HfTaMo in I4mm; DFT (r2SCAN); electric field gradient Vzz at Hf -11.4 ×10²¹ V/m²; EFG asymmetry parameter η at the Hf site 0.00; magnitude of CQ(Hf) 926 MHz; highest NQR transition frequency for Hf 198 MHz; electric field gradient Vzz at Ta 11.2 ×10²¹ V/m²; EFG asymmetry parameter η at the Ta site 0.00
LaCuNb2O7Cl in P4/mmm; hybrid DFT (HSE06); total magnetic moment per atom 0.1 μB/atom
Cu2ZnSiTe2Se2 in C2; DFT (r2SCAN); mass per unit volume 5.54 g cm⁻³; energy above the convex hull of competing phases 37 meV atom⁻¹; E_coh 3.28 eV/atom
Bi₂Cu₂O₂SeS in P4mm; DFT (r2SCAN) (remark: without LO-TO splitting); highest-frequency Γ mode without LO–TO splitting 430 cm⁻¹
HfS₂ in P6₃/mmc; r2SCAN+rVV10; energy of exfoliation 18.6 meV/Å²; monolayer ionization potential 7.22 eV; areal magnetization of an isolated monolayer 0 μB per nm²; theoretical monolayer Eg,dir − Eg 0.29 eV; theoretical bulk-to-monolayer band-gap widening 0.96 eV
InGa₄P₃As₂ in R3m, at 1.5 GPa; DFT-PBEsol; theoretical smallest valence-to-conduction band gap at the same k-point 0.817 eV
Ta₃B₄ in Immm, point defect Hf_Ta (7-fold site), 1 in 15; DFT (r2SCAN); electronic density of states near the Fermi level (within about 0.4 eV) 0.247 states/eV per atom
Mg₃Mo₂O₈(OH)₂ in P2₁/c; DFT (r2SCAN); electric field gradient Vzz at Mo -4.13 ×10²¹ V/m²; EFG asymmetry parameter η at the Mo site 0.68; magnitude of CQ(Mo) 2.20 MHz; highest NQR transition frequency for Mo 0.613 MHz; electric field gradient Vzz at H 4.18 ×10²¹ V/m²; EFG asymmetry parameter η at the H site 0.01